Calculated properties

When Be2SSe [I-42d] (-3% (100) biaxial strain, out-of-plane dimension fixed) is calculated with HSE, the calculated lowest direct bandgap is 3.406 eV, the hole effective mass m_h* harmonically averaged over directions is 0.453 mₑ, the strain energy per atom is 19.65 meV atom⁻¹ and the average in-plane stress (tensile positive) is -7.164 GPa.

When ZrSc2N3 [I4/mmm] is calculated with r²SCAN, the calculated density is 5.33 g cm⁻³, the decomposition energy (negative if stable) is 4 meV atom⁻¹, the atomisation energy per atom is 6.83 eV per atom and the N(E_F) is 0.18 per eV per atom.

We ran r2SCAN+rVV10 with HSE06 band edges on the P-3m1 CaI2 (0001)/Pnma SrCaSi (100) heterointerface and found that its valence band offset ΔE_v (positive if lower in SrCaSi) is -3.72 eV and its conduction band offset ΔE_c (positive if lower in SrCaSi) is -0.285 eV.

We ran r2SCAN+U on LiV2O7P [P2_1] and found that its magnetization M is 0.2 μ_B/atom.

As measured, LaTe (Fm-3m) has a formation enthalpy of -279.2 kJ/mol (298 K, Knudsen effusion mass spectrometry). When rock-salt lanthanum monotelluride [Fm-3m] is calculated with r2SCAN+D3, the formation enthalpy is -1.8 eV per atom.

When C27H33N3O5 [P1] is calculated with r2SCAN+rVV10 shifted to the HSE06 gap, the RI at 589 nm (vibration direction 42° from a) is 1.61, the refractive index at 589 nm at 19° to the c axis is 1.76 and the refractive index at 589 nm in a direction 35° from the b axis is 1.91.

We ran GGA-PBEsol on Pb6Se5 [C2/m] and found that its formation enthalpy is -0.4 eV per atom.

When CaZn2Al2 [I4/mmm] is calculated with r²SCAN, the critical temperature T_c (Coulomb pseudopotential μ* = 0.10) is 0.17 K and the critical temperature T_c (Coulomb pseudopotential μ* = 0.16) is 0.00 K.

We ran HSE on Nd3Cu3Sb4 [R3m] (remark: 4f levels left out) and found that its calculated band gap is 0.0 eV.

When PaCuCsTe3 [Cmcm] is calculated with r2SCAN+rVV10 shifted to the HSE06 gap, the RI (long-wavelength limit) is 2.55, the high-frequency dielectric constant is 6.50, the RI at 589 nm is 2.73, the optical birefringence (λ → ∞) is 0.267, the birefringence at a wavelength of 589 nm is 0.333 and the lowest photon energy with direct absorption coefficient α_dir ≥ 1 μm⁻¹ is 1.89 eV.

We ran r²SCAN on ScFe4Sb12 [Im-3] and found that its magnitude of the Fe spin magnetic moment with spin-orbit coupling is 1.40 μB.

When the (0001) surface of SnV2O6 [P-31m] (ending in 3 O over 2 V) is calculated with r²SCAN, the WF is 6.7 eV.

We ran HSE on PbSi9O20 [I-4] and found that its calculated band gap is 4.5 eV.

We ran r2SCAN+rVV10 on LaInCl4 [Pnma] and found that its cell volume per atom is 27 Å^3/atom.

When Fm-3m SrO (100) with a Pnma SrNbO3 (101) overlayer is calculated with r2SCAN+rVV10 with HSE06 band edges (remark: this method failed a lab check: a barrier's change between two metals on one substrate), the electron Schottky barrier is 0.691 eV and the hole Schottky barrier is 4.08 eV.

When Fe4La4Si5Ge3 [Cm] is calculated with SevenNet-0 (machine-learned potential), the Hill-averaged shear modulus G_H is 31.15 GPa, the VRH-averaged elastic modulus E is 84.05 GPa, the maximum zone-centre vibrational frequency of the computational cell is 400.2 cm⁻¹, the energy of mixing ΔE_mix (reference states: LaFeSi2 and LaFeGe2, both in space group P21/m) is -13.22 meV atom⁻¹, the Poisson's ratio from the Hill-averaged bulk and shear moduli is 0.349 and the longitudinal sound velocity v_l (polycrystalline) is 4.588 km s⁻¹.

When ZrK2Te3 [P2_1/c] is calculated with r2SCAN+rVV10, the incompressibility K is 16.1 GPa.

When AlHgAuAgSc4 [C2/m] is calculated with PET-MAD-S 1.6 (machine-learned potential), the polycrystalline shear wave velocity is 2.197 km s⁻¹ and the Debye temperature derived from elastic moduli is 268.9 K.

When Cd2HgCs3F9 [P-3m1] is calculated with r²SCAN, the mean Bader charge on cesium atoms is 0.92 e, the mean Bader charge on mercury atoms is 1.31 e, the mean Bader charge on cadmium atoms is 1.50 e and the mean Bader charge on fluorine atoms is -0.78 e.

When 6R-CaSi2 [R-3m] is calculated with r²SCAN, the average atomic basin volume of calcium from Bader analysis is 14.5 Å^3 and the average atomic basin volume of silicon from Bader analysis is 25.5 Å^3.

When an atomically thin sheet of In2Ca2S5 [P-3m1] (1 layer thick) is calculated with r2SCAN+D3(BJ), the energy of cleavage is 0.3 J m-2.

We ran r2SCAN+U on NpCoSr2O6 [P2_1/c] and found that its E_above_hull is 0.0 meV atom⁻¹, its calculated density is 6.92 g cm⁻³ and its spin-orbit-corrected formation energy per atom is -2.987 eV per atom.

We ran r2SCAN shifted to the HSE06 gap on Cd2PtPuO6 [C2/m] and found that its n_b(589 nm) is 2.24, its RI at 589 nm (vibration direction 27° from a) is 2.41 and its refractive index at 589 nm at 50° to the c axis is 2.83.

We ran r²SCAN on MoRe [Pm-3m] and found that its formation enthalpy is 0.1 eV per atom.

We ran r²SCAN on Sn4InPt3La2 [P-4m2] and found that its tin 5p density of states at the Fermi energy per eV per tin atom is 0.24.

When TiMnPd14 [P4/mmm] is calculated with r²SCAN, the DOS at E_F is 0.88 per eV per atom.

When Zn4MnO5 [P3m1] is calculated with r2SCAN+U, the average atomic basin volume of zinc from Bader analysis is 10.6 Å^3, the average atomic basin volume of manganese from Bader analysis is 11.6 Å^3 and the average atomic basin volume of oxygen from Bader analysis is 13.4 Å^3.

When 119Sn Mössbauer spectroscopy of SnCeCs2Se4 [P2/m] is calculated with r2SCAN+rVV10, the Sn Mössbauer isomer shift with respect to CaSnO3 or SnO2 is 3.68 mm/s, the electric quadrupole splitting at the tin nucleus is -0.15 mm/s, the Sn-site V_zz is 1.82 ×10²¹ V/m² and the η_Q(Sn) is 0.22.

When TlCuO [I-4m2] is calculated with r²SCAN, the basal-plane hole effective mass is 1.6 mₑ and the hole mass parallel to the c-axis is 3.7 mₑ.

When CsGdP4O12 [P21/c] is calculated with r²SCAN, the isochoric specific heat capacity (298 K) is 0.477 J g⁻¹ K⁻¹.

We ran r²SCAN on Sc2HfZrN4 [P2/m] and found that its magnitude of C_Q(Zr) is 1.93 MHz and its highest Zr NQR frequency is 0.566 MHz.

We ran r2SCAN+rVV10 on glassy Ta–Ti–O (25.3 at.% Ta, 3.8 at.% Ti and 70.9 at.% O) (remark: a learned potential made the glass) and found that its mean Born effective charge (BEC) on oxygen atoms is -2.55 e, its mean Born effective charge (BEC) on tantalum atoms is 6.36 e and its mean Born effective charge (BEC) on titanium atoms is 5.13 e.